- ScZrRuRh [#99]: r²SCAN shear modulus 70.6 GPa, Young's modulus (Y) 186 GPa, lateral contraction ratio ν 0.31, density 8.30 g/cc, bulk modulus −V(∂P/∂V) 166 GPa, universal elastic anisotropy index 0.17
- Ni2As [#36]: r²SCAN shear modulus 57 GPa, Young's modulus (Y) 154 GPa
- CsSmZnTe3 [#63]: r2SCAN+rVV10 shear modulus 14 GPa, Young's modulus (Y) 34 GPa
- Cs2PtBrCl5 [I4mm]: r2SCAN+rVV10 shear modulus 9.1 GPa, Young's modulus (Y) 22.9 GPa, lateral contraction ratio ν 0.26, density 4.47 g/cc, bulk modulus −V(∂P/∂V) 15.9 GPa, universal elastic anisotropy index 0.41
- TiTaO4 [I41md]: r2SCAN+U shear modulus 102 GPa, Young's modulus (Y) 266 GPa
- BaLaPd2As2 [#164]: r²SCAN shear modulus 35 GPa, Young's modulus (Y) 90 GPa
- ottemannite Sn2S3 [Pnma]: r2SCAN+rVV10 shear modulus 19.2 GPa, Young's modulus (Y) 47.7 GPa, lateral contraction ratio ν 0.24, density 4.67 g/cc, bulk modulus −V(∂P/∂V) 27.0 GPa, universal elastic anisotropy index 1.5; vs observed: density = 4.87 g/cm³ (ottemannite, synthetic)
- Zn2Co3O8 [#186]: r2SCAN+U shear modulus 69.3 GPa, Young's modulus (Y) 184 GPa, lateral contraction ratio ν 0.33, density 5.69 g/cc, bulk modulus −V(∂P/∂V) 174 GPa, universal elastic anisotropy index 0.81
- cubic Laves phase ThRu2: r²SCAN shear modulus 12 GPa, Young's modulus (Y) 35 GPa
- Cu3ScO6 [#65]: r²SCAN shear modulus 80 GPa, Young's modulus (Y) 211 GPa
- Na2HPO3·5H2O [Pmn21]: r2SCAN+rVV10 shear modulus 12.2 GPa, Young's modulus (Y) 32.6 GPa, lateral contraction ratio ν 0.34, density 1.77 g/cc, bulk modulus −V(∂P/∂V) 32.2 GPa, universal elastic anisotropy index 0.67